Calculated properties

[HSE06 with spin–orbit coupling] Cu2CdSiSe2S2 (Fmm2), n-type carriers: max. power factor/τ (Seebeck magnitude ≥ 100 μV/K, T = 600 K) = 4.8 ×10¹⁰ W/(m K² s), max. power factor/τ (Seebeck magnitude ≥ 100 μV/K, T = 900 K) = 9.5 ×10¹⁰ W/(m K² s)
[r2SCAN with spin–orbit coupling] Y4N2Te2S (C2/m), hole-type charge carriers (remark: The undoped crystal's own electrons and holes change the coefficient by 10 μV/K or more up to 10¹⁸ per cm³ at 900 K, and the second set's often at heavier doping and lower temperature too. Those values hang on the gap, and on giving electrons and holes the same relaxation time. r2SCAN usually makes a gap too narrow. HSE06 gives these bands a gap of 1.51 eV): (S²σ/τ)_max at room temperature = 7.7 ×10¹⁰ W/(m K² s), (S²σ/τ)_max at T = 600 K = 16 ×10¹⁰ W/(m K² s), (S²σ/τ)_max at T = 900 K = 28 ×10¹⁰ W/(m K² s)
[HSE06 with spin–orbit coupling] C (R-3m), n-type carriers: (S²σ/τ)_max at room temperature = 7.3 ×10¹⁰ W/(m K² s), (S²σ/τ)_max at T = 600 K = 13 ×10¹⁰ W/(m K² s), (S²σ/τ)_max at T = 900 K = 23 ×10¹⁰ W/(m K² s)
[HSE06 with spin–orbit coupling] Ba2InO3Br (P4/nmm), hole-type charge carriers: (S²σ/τ)_max at room temperature = 7.3 ×10¹⁰ W/(m K² s), (S²σ/τ)_max at T = 600 K = 14 ×10¹⁰ W/(m K² s), (S²σ/τ)_max at T = 900 K = 20 ×10¹⁰ W/(m K² s)
[r2SCAN with spin–orbit coupling] CsAg(NO3)2 (C2/m), n-type carriers: (S²σ/τ)_max at room temperature = 11 ×10¹⁰ W/(m K² s), (S²σ/τ)_max at T = 600 K = 15 ×10¹⁰ W/(m K² s), (S²σ/τ)_max at T = 900 K = 16 ×10¹⁰ W/(m K² s)
[HSE06 with spin–orbit coupling] stannite Cu2ZnSiTe4 (I-42m), electrons: max. power factor/τ (Seebeck magnitude ≥ 100 μV/K, T = 300 K) = 4.5 ×10¹⁰ W/(m K² s), max. power factor/τ (Seebeck magnitude ≥ 100 μV/K, T = 600 K) = 14 ×10¹⁰ W/(m K² s), max. power factor/τ (Seebeck magnitude ≥ 100 μV/K, T = 900 K) = 27 ×10¹⁰ W/(m K² s)
[HSE06 with spin–orbit coupling] N-Nb2O5, hole-type charge carriers (remark: The holes are so heavy that they may hop rather than move in bands, which the calculation assumes): (S²σ/τ)_max at room temperature = 4.2 ×10¹⁰ W/(m K² s), (S²σ/τ)_max at T = 600 K = 7.2 ×10¹⁰ W/(m K² s), (S²σ/τ)_max at T = 900 K = 11 ×10¹⁰ W/(m K² s)
[HSE06 with spin–orbit coupling] Ba4P2O (Cmce), electrons: (S²σ/τ)_max at room temperature = 3.6 ×10¹⁰ W/(m K² s), (S²σ/τ)_max at T = 600 K = 9.1 ×10¹⁰ W/(m K² s), (S²σ/τ)_max at T = 900 K = 16 ×10¹⁰ W/(m K² s)
[HSE06 with spin–orbit coupling] C16H14K2N6O5 (C2), n-type carriers: (S²σ/τ)_max at room temperature = 2.9 ×10¹⁰ W/(m K² s), (S²σ/τ)_max at T = 600 K = 3.9 ×10¹⁰ W/(m K² s), (S²σ/τ)_max at T = 900 K = 3.9 ×10¹⁰ W/(m K² s)
[HSE06 with spin–orbit coupling] Ba2Cu2TeSF2 (P4mm), hole-type charge carriers: max. power factor/τ (Seebeck magnitude ≥ 100 μV/K, T = 600 K) = 16 ×10¹⁰ W/(m K² s)
[r2SCAN with spin–orbit coupling] RhAsO4 (I4_1md), hole-type charge carriers (remark: The undoped crystal's own electrons and holes change the coefficient by 10 μV/K or more up to 10¹⁹ per cm³ at 300 K, up to 10²⁰ at 600 K and up to 10²¹ at 900 K, and the second set's often at heavier doping and lower temperature too. Those values, of which some even have their sign reversed, hang on the gap, and on giving electrons and holes the same relaxation time. r2SCAN usually makes a gap too narrow. HSE06 gives these bands a gap of 1.50 eV): (S²σ/τ)_max at room temperature = 13 ×10¹⁰ W/(m K² s), (S²σ/τ)_max at T = 600 K = 21 ×10¹⁰ W/(m K² s), (S²σ/τ)_max at T = 900 K = 18 ×10¹⁰ W/(m K² s)
[r2SCAN with spin–orbit coupling] SnHPO3 (Cc), hole-type charge carriers: (S²σ/τ)_max at room temperature = 7.8 ×10¹⁰ W/(m K² s), (S²σ/τ)_max at T = 600 K = 18 ×10¹⁰ W/(m K² s), (S²σ/τ)_max at T = 900 K = 26 ×10¹⁰ W/(m K² s)
[r2SCAN with spin–orbit coupling] ZrMoO5 (C2/c), n-type carriers: (S²σ/τ)_max at room temperature = 6.9 ×10¹⁰ W/(m K² s), (S²σ/τ)_max at T = 600 K = 18 ×10¹⁰ W/(m K² s), (S²σ/τ)_max at T = 900 K = 23 ×10¹⁰ W/(m K² s)
[r2SCAN with spin–orbit coupling] ThNI (P4/nmm), n-type carriers: (S²σ/τ)_max at room temperature = 5.4 ×10¹⁰ W/(m K² s), (S²σ/τ)_max at T = 600 K = 11 ×10¹⁰ W/(m K² s), (S²σ/τ)_max at T = 900 K = 19 ×10¹⁰ W/(m K² s)
[HSE06 with spin–orbit coupling] GaAlSb2 (I-42d), holes: (S²σ/τ)_max at room temperature = 4.8 ×10¹⁰ W/(m K² s), (S²σ/τ)_max at T = 600 K = 16 ×10¹⁰ W/(m K² s), (S²σ/τ)_max at T = 900 K = 34 ×10¹⁰ W/(m K² s)
[r2SCAN with spin–orbit coupling] Ga2SbAs (I-42d), electrons (remark: The undoped crystal's own electrons and holes change the coefficient by 10 μV/K or more up to 10¹⁸ per cm³ at 900 K, and the second set's often at heavier doping and lower temperature too. Those values hang on the gap, and on giving electrons and holes the same relaxation time. r2SCAN usually makes a gap too narrow. HSE06 gives these bands a gap of 0.97 eV): (S²σ/τ)_max at room temperature = 12 ×10¹⁰ W/(m K² s), (S²σ/τ)_max at T = 600 K = 39 ×10¹⁰ W/(m K² s), (S²σ/τ)_max at T = 900 K = 77 ×10¹⁰ W/(m K² s)